Computed values

cubic Cu2LiGe (Fm-3m, No. 225) was studied in DFT (PBEsol), where its lowest optical phonon at the zone centre (negative if imaginary) equals 127.2 cm⁻¹, its mean linear thermal expansion coefficient at 300 K equals 20.85 10⁻⁶/K, its mean Grüneisen parameter at 300 K equals 2.119, its heat capacity at constant pressure at 300 K equals 94.52 J/(mol K) and its entropy at 298.15 K equals 128.64 J/(mol K).
orthorhombic CoLiAs (Pnma, No. 62) (element: Li) was studied in a learned potential, harmonic, at constant volume, on a structure that the potential relaxed and DFT didn't, where its harmonic heat capacity at 298 K by a learned potential equals 66.3 J/(mol K).